formula & symmetry & functional & remark & result \\
\hline
Tl$_{3}$BS$_{3}$ & P2$_{1}$/m & r2SCAN & - & high-frequency dielectric constant 7.11; ionic dielectric constant ε$_{ion}$ 16.7; index of refraction (n) 2.67; double refraction 0.317; reflectivity below the band gap 0.206; optical polarizability 29.2 Å³ per formula unit \\
Mg3Ta6O11 & P-3m1 & r2SCAN & - & high-frequency dielectric constant 6.27; ionic dielectric constant ε$_{ion}$ 5.59; index of refraction (n) 2.50; double refraction 0.447; reflectivity below the band gap 0.184; optical polarizability 35.9 Å³ per formula unit \\
Sr2Zn3(PO4)2(TeO3)2 & P21/c & r2SCAN & has imaginary modes & high-frequency dielectric constant 3.33; index of refraction (n) 1.82; double refraction 0.114; reflectivity below the band gap 0.085; optical polarizability 32.7 Å³ per formula unit; max. polar LO freq. 1127 cm-1 \\
HfPo2O6 & Immm & HSE06 & - & high-frequency dielectric constant 6.36; lowest optical phonon frequency ω$_{opt}$(Γ) -34 cm-1; highest Γ-point phonon frequency including LO–TO splitting 605 cm-1 \\
NaAg$_{3}$O$_{2}$ & Ibam & HSE06 & - & high-frequency dielectric constant 5.25; index of refraction (n) 2.29; double refraction 0.127; reflectivity below the band gap 0.154; optical polarizability 13.3 Å³ per formula unit \\
Al5P3S3 & Pmm2 & r2SCAN & - & high-frequency dielectric constant 5.76; ionic dielectric constant ε$_{ion}$ 2.58; index of refraction (n) 2.40; double refraction 0.050; reflectivity below the band gap 0.170; optical polarizability 34.4 Å³ per formula unit \\
SrCa3Cu2O6 & Cm & HSE06 & - & high-frequency dielectric constant 4.18; index of refraction (n) 2.04; double refraction 0.310; reflectivity below the band gap 0.118; optical polarizability 19.1 Å³ per formula unit \\
Ga3AlN4 & Cm & r2SCAN & - & high-frequency dielectric constant 5.07; ionic dielectric constant ε$_{ion}$ 4.33; index of refraction (n) 2.25; double refraction 0.035; reflectivity below the band gap 0.148; optical polarizability 12.2 Å³ per formula unit \\
LiN$_{3}$ & C2/m & HSE06 & - & high-frequency dielectric constant 2.76; index of refraction (n) 1.66; double refraction 0.541; reflectivity below the band gap 0.062; optical polarizability 3.78 Å³ per formula unit \\
BaZnCl$_{4}$ & Pnna & r2SCANh & - & high-frequency dielectric constant 2.78; lowest optical phonon frequency ω$_{opt}$(Γ) 20 cm-1; highest Γ-point phonon frequency including LO–TO splitting 315 cm-1 \\
SO$_{3}$ & P2$_{1}$/c & HSE06 & - & high-frequency dielectric constant 2.42; index of refraction (n) 1.55; double refraction 0.105; reflectivity below the band gap 0.047; optical polarizability 3.89 Å³ per formula unit \\
Sr2(CN2)F2 & P-3m1 & r2SCAN & - & high-frequency dielectric constant 2.55; ionic dielectric constant ε$_{ion}$ 4.14; index of refraction (n) 1.60; double refraction 0.180; reflectivity below the band gap 0.053; optical polarizability 9.55 Å³ per formula unit \\